DFT results

compound & symmetry & case & method & remark & result \\
\hline
orthorhombic Li$_2$CdSnS$_4$ & Pmn2$_1$, No. 31 & substitutional antimony on the tin site & r²SCAN with HSE06 band edges & - & ZPL position for hole capture by a center of charge 0 2.00 eV; relaxation energy for hole capture in charge state 0 0.63 eV; mean phonon energy of the q → q + 1 hole-capture transition with q = 0 37 meV; Huang–Rhys factor (lower bound) for hole capture in the 0 charge state 17.0; classical energy barrier for hole capture by multiphonon emission at charge 0 0.74 eV; luminescence band maximum for radiative capture of a hole by the defect with charge 0 1.37 eV \\
Cs2LiAsO4 & Cmc21 & - & r²SCAN + spin-orbit coupling & - & valence-band spin-splitting energy 3 meV; spin splitting Δ$_{CB}$ 0.00 meV \\
monoclinic LaAs$_2$P & Pm, No. 6 & - & r²SCAN & - & density of states at the Fermi level 0.014 per eV per atom \\
hexagonal Y$_3$PtAgAuIn$_3$ & P$\bar{6}$, No. 174 & - & r²SCAN & - & ratio of absorption cross-section to particle volume for a small sphere suspended in water at wavelengths of 400 to 700 nm 16 μm²/μm³; ratio of absorption cross-section to particle volume for a small sphere suspended in water at wavelengths of 700 to 1350 nm 3.8 μm²/μm³ \\
orthorhombic BaCu$_6$Ge$_2$S$_8$ & Pbcm, No. 57 & vacancy on the germanium sublattice, 4c (0.01, 0.25, 0) & HSE & further charges may be stable & double donor level (2+/1+) above E$_v$ 0.17 eV; double donor level (2+/1+) below E$_c$ 1.92 eV; transition level (1+/1-) above E$_v$ 0.50 eV; transition level (1+/1-) below E$_c$ 1.59 eV; double acceptor level (1-/2-) above E$_v$ 0.80 eV; double acceptor level (1-/2-) below E$_c$ 1.29 eV \\
HgCdTe2 & P3m1 & holes & r²SCAN + spin-orbit coupling & The undoped crystal's own electrons and holes change the coefficient by 10 μV/K or more up to 10¹⁹ per cm³ at 300 K, up to 10¹⁹ at 600 K and up to 10²⁰ at 900 K, and the second set's often at heavier doping and lower temperature too. Those values, of which some even have their sign reversed, hang on the gap, and on giving electrons and holes the same relaxation time. r2SCAN usually makes a gap too narrow. HSE06 gives these bands a gap of 0.34 eV & Seebeck coefficient (1e+18 cm⁻³ doping, 300 K) 22 μV/K; Seebeck coefficient (1e+19 cm⁻³ doping, 300 K) 202 μV/K; Seebeck coefficient (1e+20 cm⁻³ doping, 300 K) 101 μV/K; Seebeck coefficient (1e+21 cm⁻³ doping, 300 K) 25 μV/K \\
Sc4CuS2 & Cmcm & - & r²SCAN & - & Sc 3d PDOS per atom integrated over occupied states 1.9; Sc 3d-band center vs. E$_F$ (occupied states) -2.14 eV; Cu 3d PDOS per atom integrated over occupied states 9.7; Cu 3d-band center vs. E$_F$ (occupied states) -3.23 eV; S 3p PDOS per atom integrated over occupied states 4.7; S 3p-band center vs. E$_F$ (occupied states) -5.39 eV \\
tetragonal Ni$_7$ZnAs$_2$ & I4/mmm, No. 139 & - & r²SCAN & - & hyperbolic window width ΔE 0.00 eV; C*$_{ab}$ 7; CIE 1976 lightness (L*) 82; a* 0.00; colour coordinate b* 7; smallest eigenvalue of the plasma frequency tensor 3.78 eV \\
rhombohedral SiAsSe$_3$ & R$\bar{3}$, No. 148 & p-type transport & HSE06 + spin-orbit coupling & - & highest power factor normalised by the relaxation time at 300 K 6.3 ×10¹⁰ W/(m K² s); highest power factor normalised by the relaxation time at 600 K 15 ×10¹⁰ W/(m K² s); highest power factor normalised by the relaxation time at 900 K 24 ×10¹⁰ W/(m K² s) \\
tetragonal CuAuO$_2$ & I4$_1$22, No. 98 & - & r²SCAN & - & size of the O NMR quadrupolar coupling C$_Q$ 3.24 MHz; highest O NQR frequency 0.923 MHz \\
TmPt2Sn & P63/mmc & - & r²SCAN & - & stiffness matrix element C$_{11}$ 242 GPa; stiffness matrix element C$_{12}$ 135 GPa; stiffness matrix element C$_{13}$ 97.5 GPa; stiffness matrix element C$_{33}$ 206 GPa; stiffness matrix element C$_{44}$ 52.6 GPa \\
tetragonal Cu$_6$NbVTe$_8$ & P$\bar{4}$2m, No. 111 & substitutional titanium on the niobium site & r²SCAN+rVV10 with HSE06 band edges & - & acceptor level (0/1-) above E$_v$ 0.07 eV; acceptor level (0/1-) below E$_c$ 1.29 eV \\
rhombohedral Cs$_2$NaCrF$_6$ & R$\bar{3}$m, No. 166 & - & r²SCAN+U & - & B$_0$ 40 GPa \\
C24H18N4O6PdS2 & P-1 & - & r²SCAN+rVV10 & - & m*$_h$ (∥ [10$\bar{1}$]) 3.8 m0 \\
Mo2Si & P-3m1 & - & GGA-PBEsol & - & mean atomic volume 14.4 Å3/atom \\
KCuZrSe3 & Cmcm & (011) surface, ending in Cu over 2 Se & r²SCAN & - & surface energy 0.37 J m⁻² \\
rhombohedral Na$_2$HgMnBr$_6$ & R3, No. 146 & - & r²SCAN+U+rVV10 & - & electron density-of-states effective mass 0.48 m0; 300 K effective density of conduction-band states N$_C$ 8.4e+18 per cm³; CB1–CB2 separation within the CBM spin channel 0.57 eV; hole mass 1.2 m0; hole DOS effective mass 2.1 m0; 300 K effective density of valence-band states N$_V$ 7.8e+19 per cm³ \\
V2MnNiIr2Al2 & P-4m2 & - & r²SCAN & - & V spin moment magnitude (with SOC) 1.11 Bohr magnetons; Mn spin moment magnitude (with SOC) 2.85 Bohr magnetons; Ni spin moment magnitude (with SOC) 0.62 Bohr magnetons; net spin moment μ$_S$ from a spin-orbit calculation 0.07 μB per formula unit \\
monoclinic YInS$_3$ & P2$_1$/m, No. 11 & negative charge carriers (e⁻) & r²SCAN + spin-orbit coupling & - & Seebeck coefficient (1e+18 cm⁻³ doping, 300 K) -481 μV/K; Seebeck coefficient (1e+19 cm⁻³ doping, 300 K) -286 μV/K; Seebeck coefficient (1e+20 cm⁻³ doping, 300 K) -113 μV/K; Seebeck coefficient (1e+21 cm⁻³ doping, 300 K) -30 μV/K \\
a-SiO$_2$–Y$_2$O$_3$–Al$_2$O$_3$ (64.9 mol% SiO$_2$, 24.3 mol% Y$_2$O$_3$, 10.8 mol% Al$_2$O$_3$) & - & - & r²SCAN+rVV10 & a learned potential made the glass & phonon heat capacity C$_v$(500 K) in the harmonic approximation 0.733 J/(g K); phonon heat capacity C$_v$(600 K) in the harmonic approximation 0.771 J/(g K) \\
rhombohedral K$_4$ZnAs$_2$ & R$\bar{3}$m, No. 166 & arsenic on the zinc site & r²SCAN+rVV10 with HSE06 band edges & - & emission linewidth at 300 K for electron capture by the +1 charge state 0.36 eV \\
orthorhombic GeO (germanous oxide) & Pca2$_1$, No. 29 & substitutional arsenic on the germanium site & r²SCAN+rVV10 with HSE06 band edges & further charges may be stable & zero-phonon transition energy for electron capture by the q = -2 defect 1.43 eV; E$_{rel}$ (e⁻ capture at q = -2) 1.34 eV; mean energy of the phonons coupled to electron capture by a center of charge -2 30 meV; classical barrier height E$_b$ for radiationless electron capture at defect charge -2 0.00 eV \\
marcasite-type ruthenium diphosphide & - & - & HSE06 + spin-orbit coupling & - & thermoelectric power of the undoped crystal at 600 K 346 μV/K; thermoelectric power of the undoped crystal at 900 K 216 μV/K \\
monoclinic Hg$_2$TcO$_2$F$_4$ & C2/m, No. 12 & - & r²SCAN+rVV10 & - & ΔE$_{hull}$ 66 meV atom⁻¹; cohesive energy of the solid 3.55 eV/atom; calculated density 7.47 g/cm^3; formation energy per atom including spin-orbit coupling -1.608 eV/atom \\